First-principles data

compound, symmetry, theory, result
GeNi7P2Sb2, "I4/mmm, #139", DFT-r2SCAN, interband contribution to ε_2 at 3 eV 10; interband contribution to ε_2 at 5 eV 7.5
Sr2Rh, Pnma, DFT-r2SCAN, interband contribution to ε_2 at 0.5 eV 18; interband contribution to ε_2 at 0.75 eV 9.2; interband contribution to ε_2 at 1 eV 14; interband contribution to ε_2 at 1.25 eV 27; interband contribution to ε_2 at 1.5 eV 22; interband contribution to ε_2 at 2 eV 13
MgHfPdAu, F-43m, DFT-r2SCAN, interband contribution to ε_2 at 0.5 eV 114; interband contribution to ε_2 at 0.75 eV 40; interband contribution to ε_2 at 1 eV 18; interband contribution to ε_2 at 1.25 eV 9.5; interband contribution to ε_2 at 1.5 eV 7.2; interband contribution to ε_2 at 2 eV 5.8
C6ScTi5, "C2/m, #12", DFT-r2SCAN, interband contribution to ε_2 at 0.5 eV 36; interband contribution to ε_2 at 0.75 eV 35; interband contribution to ε_2 at 1 eV 30; interband contribution to ε_2 at 1.25 eV 24; interband contribution to ε_2 at 1.5 eV 17; interband contribution to ε_2 at 2 eV 13
GeTh2, "I4/mcm, #140", DFT-r2SCAN, interband contribution to ε_2 at 0.5 eV 60; interband contribution to ε_2 at 0.75 eV 62; interband contribution to ε_2 at 1 eV 48; interband contribution to ε_2 at 1.25 eV 41; interband contribution to ε_2 at 1.5 eV 37; interband contribution to ε_2 at 2 eV 28
Rh4GaSb, Cmcm, DFT-r2SCAN, interband contribution to ε_2 at 0.5 eV 58; interband contribution to ε_2 at 0.75 eV 50; interband contribution to ε_2 at 1 eV 38; interband contribution to ε_2 at 1.25 eV 41; interband contribution to ε_2 at 1.5 eV 41; interband contribution to ε_2 at 2 eV 33
Ba2GeSi3, "Fmmm, #69", DFT-r2SCAN, interband contribution to ε_2 at 0.5 eV 44; interband contribution to ε_2 at 0.75 eV 41; interband contribution to ε_2 at 1 eV 34; interband contribution to ε_2 at 1.25 eV 21; interband contribution to ε_2 at 1.5 eV 12; interband contribution to ε_2 at 2 eV 8.4
CaO2Y2, "I4/mmm, #139", r2SCAN+rVV10, interband contribution to ε_2 at 3 eV 0.76; interband contribution to ε_2 at 5 eV 3.4
N14O2Pa9, "P-3, #147", DFT-r2SCAN, interband contribution to ε_2 at 3 eV 12; interband contribution to ε_2 at 5 eV 6.6
VWAl, Cmcm, DFT-r2SCAN, interband contribution to ε_2 at 0.5 eV 63; interband contribution to ε_2 at 0.75 eV 56; interband contribution to ε_2 at 1 eV 37; interband contribution to ε_2 at 1.25 eV 32; interband contribution to ε_2 at 1.5 eV 27; interband contribution to ε_2 at 2 eV 28
AlCu4Mn, "Cmmm, #65", DFT-r2SCAN, interband contribution to ε_2 at 0.5 eV 31; interband contribution to ε_2 at 0.75 eV 20; interband contribution to ε_2 at 1 eV 16; interband contribution to ε_2 at 1.25 eV 14; interband contribution to ε_2 at 1.5 eV 14; interband contribution to ε_2 at 2 eV 13
Fe6Si5Ti, "Immm, #71", DFT-r2SCAN, interband contribution to ε_2 at 0.5 eV 18; interband contribution to ε_2 at 0.75 eV 22; interband contribution to ε_2 at 1 eV 17; interband contribution to ε_2 at 1.25 eV 17; interband contribution to ε_2 at 1.5 eV 16; interband contribution to ε_2 at 2 eV 17
Sc2PtZn, P4/mmm, DFT-r2SCAN, interband contribution to ε_2 at 3 eV 8.0; interband contribution to ε_2 at 5 eV 12
Mg7Ga2Al2, P-1, DFT-r2SCAN, interband contribution to ε_2 at 0.5 eV 96; interband contribution to ε_2 at 0.75 eV 73; interband contribution to ε_2 at 1 eV 62; interband contribution to ε_2 at 1.25 eV 55; interband contribution to ε_2 at 1.5 eV 51; interband contribution to ε_2 at 2 eV 30
Ga4La2Ni3Rh, "P-4m2, #115", DFT-r2SCAN, interband contribution to ε_2 at 3 eV 10; interband contribution to ε_2 at 5 eV 6.5
AgAuPd, "I4mm, #107", DFT-r2SCAN, interband contribution to ε_2 at 3 eV 9.5; interband contribution to ε_2 at 5 eV 4.6
CaCu2, C2/m, DFT-r2SCAN, interband contribution to ε_2 at 0.5 eV 74; interband contribution to ε_2 at 0.75 eV 39; interband contribution to ε_2 at 1 eV 29; interband contribution to ε_2 at 1.25 eV 17; interband contribution to ε_2 at 1.5 eV 9.6; interband contribution to ε_2 at 2 eV 7.1
Ni2HfSb, P63/mmc, DFT-r2SCAN, interband contribution to ε_2 at 3 eV 16; interband contribution to ε_2 at 5 eV 13
BiY2, "P4/nmm, #129", r2SCAN+rVV10, interband contribution to ε_2 at 3 eV 12; interband contribution to ε_2 at 5 eV 8.4
Ga3Ir2Ru, "Cmmm, #65", DFT-r2SCAN, interband contribution to ε_2 at 0.5 eV 29; interband contribution to ε_2 at 0.75 eV 16; interband contribution to ε_2 at 1 eV 11; interband contribution to ε_2 at 1.25 eV 11; interband contribution to ε_2 at 1.5 eV 12; interband contribution to ε_2 at 2 eV 13
AgGa7Sr2, "P-4m2, #115", DFT-r2SCAN, interband contribution to ε_2 at 3 eV 17; interband contribution to ε_2 at 5 eV 5.1
LaNiPt, P-6m2, DFT-r2SCAN, interband contribution to ε_2 at 3 eV 18; interband contribution to ε_2 at 5 eV 7.4
In2MgPd4Y, "R-3m, #166", DFT-r2SCAN, interband contribution to ε_2 at 0.5 eV 90; interband contribution to ε_2 at 0.75 eV 40; interband contribution to ε_2 at 1 eV 23; interband contribution to ε_2 at 1.25 eV 13; interband contribution to ε_2 at 1.5 eV 13; interband contribution to ε_2 at 2 eV 11
AsEu4Se3, "I4/mmm, #139", r2SCAN+rVV10, interband contribution to ε_2 at 0.5 eV 4.9; interband contribution to ε_2 at 0.75 eV 2.5; interband contribution to ε_2 at 1 eV 2.4; interband contribution to ε_2 at 1.25 eV 3.1; interband contribution to ε_2 at 1.5 eV 4.1; interband contribution to ε_2 at 2 eV 2.8